Simulation summary

rhombohedral ZrV2CrC4 (R3m) by SevenNet-l3i5 (machine-learned potential) → unit cell volume (hexagonal axes) 235.2 Å³, number of formula units Z 3
Y2CuSn2 (C2/m) by r²SCAN → unit cell volume 476.2 Å³, number of atoms in the cell 20
tetragonal BaPt5In2 (I4/mmm) by r²SCAN → unit cell volume 303.7 Å³, number of formula units Z 2, volume per atom 18.98 Å³
hexagonal MoTe2 by rev-vdW-DF2 → unit cell volume 152.1 Å³, number of atoms in the cell 6
rhombohedral Y2Pt3Cu14 (R32) by r²SCAN → unit cell volume (hexagonal axes) 799.1 Å³, number of formula units Z 3
tetragonal BaPd2Sb2 (I4/mmm) by r²SCAN → unit cell volume 249.9 Å³, number of formula units Z 2
tetragonal Ni2Zn2PAs (P4mm) by GGA-PBE → unit cell volume 82.39 Å³, number of formula units Z 1
PbCrO4 (P21/c) by B3LYP → unit cell volume (24 atoms) 382.3 Å³, volume per atom 15.93 Å³
AuLiTe4 (P2/c) by PET-OMat-S+D3(BJ) (machine-learned potential) → unit cell volume 324.1 Å³, number of atoms in the cell 12, volume per atom 27.01 Å³
trigonal RbCu3Se2 (P-3m1) by r²SCAN → unit cell volume (Z = 1) 163.0 Å³
LaFe3Sn2 (P6/mmm) by GGA-PBE → unit cell volume (6 atoms) 116.9 Å³
tetragonal CrZn (P4/nmm) by HSE → unit cell volume (4 atoms) 51.28 Å³
monoclinic AgCdI3 (C2/m) by rVV10 → unit cell volume 714.1 Å³, number of atoms in the cell 20
cubic Sc6HfSe8 (P4332) by r²SCAN → unit cell volume (60 atoms) 1273 Å³
trigonal Ti2Ni3Si4 (P-3m1) by GGA-PBEsol → unit cell volume (9 atoms) 125.2 Å³, volume per atom 13.91 Å³
monoclinic ordered Al0.25Ga0.75GeSe (Pm) by r²SCAN+D3(BJ) → unit cell volume 289.1 Å³, number of atoms in the cell 12